| compound | symmetry | functional | result |
|---|---|---|---|
| Ba₂PdGe₃ | Fmmm, No. 69 | DFT-r2SCAN | mean Bader charge on barium atoms 1.27 e; mean Bader charge on palladium atoms -0.77 e; mean Bader charge on germanium atoms -0.59 e |
| La₃Zn₂Ge₄ | C2/m, No. 12 | DFT-r2SCAN | mean Bader charge on lanthanum atoms 1.41 e; mean Bader charge on zinc atoms -0.01 e; mean Bader charge on germanium atoms -1.05 e |
| Sc₂MgZrRh₄ | R3̄m, No. 166 | DFT-r2SCAN | mean Bader charge on scandium atoms 1.58 e; mean Bader charge on magnesium atoms 1.57 e; mean Bader charge on zirconium atoms 1.64 e; mean Bader charge on rhodium atoms -1.59 e |
| TaV₆W₅ | Immm, No. 71 | DFT-r2SCAN | mean Bader charge on tantalum atoms 0.15 e; mean Bader charge on vanadium atoms 0.67 e; mean Bader charge on tungsten atoms -0.83 e |
| HfNb2C3 | P-3m1 | DFT-r2SCAN | mean Bader charge on hafnium atoms 2.06 e; mean Bader charge on niobium atoms 1.85 e; mean Bader charge on carbon atoms -1.92 e |
| Ba₂BSe₄ | P2₁/m, No. 11 | r²SCAN+rVV10 | mean Bader charge on barium atoms 1.44 e; mean Bader charge on boron atoms 0.73 e; mean Bader charge on selenium atoms -0.90 e |
| C₃H₆N₄O | P2₁/c, No. 14 | r²SCAN+rVV10 | mean Bader charge on carbon atoms 0.65 e; mean Bader charge on hydrogen atoms 0.18 e; mean Bader charge on oxygen atoms -1.20 e; mean Bader charge on nitrogen atoms -0.46 e |
| WAlGe | I4mm | DFT-r2SCAN | mean Bader charge on tungsten atoms -0.99 e; mean Bader charge on aluminum atoms 1.70 e; mean Bader charge on germanium atoms -0.71 e |